Within r²SCAN, ZrTiGa₂ (P4/mmm, #123) is found to have an energy above hull of 88 meV/atom, a cohesive energy of 4.55 eV/atom, a states at Fermi level of 0.51 per eV per atom, an unenhanced Sommerfeld coefficient of 4.80 mJ/(mol K²) and a density of 6.72 g/cm³. Within r²SCAN, MnNiRhIn (F-43m) is found to have an energy above hull of 40 meV/atom, a cohesive energy of 4.30 eV/atom, a states at Fermi level of 0.27 per eV per atom, an unenhanced Sommerfeld coefficient of 2.52 mJ/(mol K²) and a density of 9.41 g/cm³. Within r²SCAN, HfTiPd₄Al₂ (P6̄m2, #187) is found to have an energy above hull of 36 meV/atom, a cohesive energy of 5.10 eV/atom, a states at Fermi level of 0.67 per eV per atom, an unenhanced Sommerfeld coefficient of 12.56 mJ/(mol K²), a density of 8.99 g/cm³ and a formation energy with spin-orbit coupling of -0.769 eV/atom. Within r2SCAN+U+rVV10, Ag₃CrCl₇ (Cm, #8) is found to have an energy above hull of 79 meV/atom, a states at Fermi level of 0.42 per eV per atom, an unenhanced Sommerfeld coefficient of 11.0 mJ/(mol K²) and a density of 3.94 g/cm³. Within r²SCAN, RbPdIrO₆ (P312, #149) is found to have an energy above hull of 77 meV/atom, a cohesive energy of 3.98 eV/atom, a states at Fermi level of 0.35 per eV per atom, an unenhanced Sommerfeld coefficient of 7.47 mJ/(mol K²), a density of 5.42 g/cm³ and a formation energy with spin-orbit coupling of -0.775 eV/atom. Within r²SCAN, HfTiRh4Zn2 (P4/mmm) is found to have an energy above hull of 5 meV/atom, a cohesive energy of 5.34 eV/atom, a states at Fermi level of 0.14 per eV per atom, an unenhanced Sommerfeld coefficient of 2.56 mJ/(mol K²), a density of 11.04 g/cm³ and a formation energy with spin-orbit coupling of -0.874 eV/atom. YNiCuSn2 (I-4m2) was studied in r²SCAN, where its energy above hull equals 102 meV/atom, its cohesive energy equals 4.23 eV/atom, its states at Fermi level equals 0.39 per eV per atom, its unenhanced Sommerfeld coefficient equals 4.55 mJ/(mol K²), its density equals 7.46 g/cm³ and its formation energy with spin-orbit coupling equals -0.391 eV/atom. TiCoAl (Pnma) was studied in r²SCAN, where its energy above hull equals 132 meV/atom, its cohesive energy equals 4.75 eV/atom, its states at Fermi level equals 0.53 per eV per atom, its unenhanced Sommerfeld coefficient equals 3.72 mJ/(mol K²) and its density equals 5.39 g/cm³. CaLaRhCu (Amm2) was studied in r²SCAN, where its energy above hull equals 28 meV/atom, its cohesive energy equals 4.27 eV/atom, its states at Fermi level equals 0.60 per eV per atom, its unenhanced Sommerfeld coefficient equals 5.68 mJ/(mol K²) and its density equals 6.11 g/cm³. Within r²SCAN, Ca₂Pd₄GaSn₃ (P4̄m2, #115) is found to have an energy above hull of 41 meV/atom, a cohesive energy of 4.02 eV/atom, a states at Fermi level of 0.51 per eV per atom, an unenhanced Sommerfeld coefficient of 12.0 mJ/(mol K²), a density of 7.22 g/cm³ and a formation energy with spin-orbit coupling of -0.696 eV/atom. Within r²SCAN, Sc2Ir3Zn (P-3m1) is found to have an energy above hull of 13 meV/atom, a cohesive energy of 5.99 eV/atom, a states at Fermi level of 0.30 per eV per atom, an unenhanced Sommerfeld coefficient of 4.26 mJ/(mol K²), a density of 13.09 g/cm³ and a formation energy with spin-orbit coupling of -0.824 eV/atom. Within r²SCAN, La₂MgPd₄Sn₃ (P4̄m2, #115) is found to have an energy above hull of 22 meV/atom, a cohesive energy of 4.42 eV/atom, a states at Fermi level of 0.51 per eV per atom, an unenhanced Sommerfeld coefficient of 12.0 mJ/(mol K²), a density of 8.00 g/cm³ and a formation energy with spin-orbit coupling of -0.845 eV/atom. WNi₉Si₂ (P4/mmm, #123) was studied in r²SCAN, where its energy above hull equals 49 meV/atom, its cohesive energy equals 5.20 eV/atom, its states at Fermi level equals 0.72 per eV per atom, its unenhanced Sommerfeld coefficient equals 20.4 mJ/(mol K²), its density equals 9.80 g/cm³ and its formation energy with spin-orbit coupling equals -0.264 eV/atom. HfZrNi₂ (Amm2, #38) was studied in r²SCAN, where its energy above hull equals 1 meV/atom, its cohesive energy equals 5.82 eV/atom, its states at Fermi level equals 0.50 per eV per atom, its unenhanced Sommerfeld coefficient equals 4.76 mJ/(mol K²), its density equals 9.89 g/cm³ and its formation energy with spin-orbit coupling equals -0.482 eV/atom. Within r²SCAN, Zr₁₂AgIn₃ (P4/mmm, #123) is found to have an energy above hull of 30 meV/atom, a cohesive energy of 5.11 eV/atom, a states at Fermi level of 0.95 per eV per atom, an unenhanced Sommerfeld coefficient of 36.0 mJ/(mol K²) and a density of 7.29 g/cm³. TbS₂ (P4/nmm, #129) was studied in r²SCAN, where its energy above hull equals 73 meV/atom, its states at Fermi level equals 0.13 per eV per atom, its unenhanced Sommerfeld coefficient equals 0.93 mJ/(mol K²) and its density equals 6.21 g/cm³. Sc₃Zr₂NbN₆ (C2/m, #12) was studied in r²SCAN, where its energy above hull equals 60 meV/atom, its cohesive energy equals 6.85 eV/atom, its states at Fermi level equals 0.31 per eV per atom, its unenhanced Sommerfeld coefficient equals 8.8 mJ/(mol K²) and its density equals 5.98 g/cm³. NaNi₄S₂ (Cmmm, #65) was studied in r²SCAN, where its energy above hull equals 31 meV/atom, its cohesive energy equals 4.13 eV/atom, its states at Fermi level equals 0.45 per eV per atom, its unenhanced Sommerfeld coefficient equals 7.35 mJ/(mol K²) and its density equals 5.34 g/cm³. Within r²SCAN, Ba₁₃Sr₃ (Amm2, #38) is found to have an energy above hull of 0.0 meV/atom, a cohesive energy of 2.05 eV/atom, a states at Fermi level of 0.40 per eV per atom, an unenhanced Sommerfeld coefficient of 14.9 mJ/(mol K²) and a density of 3.27 g/cm³. La2CeYN4 (P2/m) was studied in r²SCAN, where its energy above hull equals 24 meV/atom, its cohesive energy equals 6.05 eV/atom, its states at Fermi level equals 0.42 per eV per atom, its unenhanced Sommerfeld coefficient equals 7.84 mJ/(mol K²) and its density equals 6.96 g/cm³. Within r²SCAN, Pd6Cu5Te (Immm) is found to have an energy above hull of 23 meV/atom, a cohesive energy of 4.02 eV/atom, a states at Fermi level of 0.32 per eV per atom, an unenhanced Sommerfeld coefficient of 9.0 mJ/(mol K²), a density of 10.64 g/cm³ and a formation energy with spin-orbit coupling of -0.153 eV/atom. Hf₄MnCo₃ (Pmmm, #47) was studied in r²SCAN, where its energy above hull equals 38 meV/atom, its cohesive energy equals 5.66 eV/atom, its states at Fermi level equals 0.36 per eV per atom, its unenhanced Sommerfeld coefficient equals 6.72 mJ/(mol K²), its density equals 12.47 g/cm³ and its formation energy with spin-orbit coupling equals -0.318 eV/atom. Within r²SCAN, Ca3NiP2 (Pnma) is found to have an energy above hull of 34 meV/atom, a cohesive energy of 4.02 eV/atom, a states at Fermi level of 0.12 per eV per atom, an unenhanced Sommerfeld coefficient of 1.74 mJ/(mol K²) and a density of 3.11 g/cm³. Rh₂FeAl (Fm3̄m, #225) was studied in r²SCAN, where its energy above hull equals 0.0 meV/atom, its cohesive energy equals 5.51 eV/atom, its states at Fermi level equals 0.95 per eV per atom, its unenhanced Sommerfeld coefficient equals 8.96 mJ/(mol K²) and its density equals 8.99 g/cm³.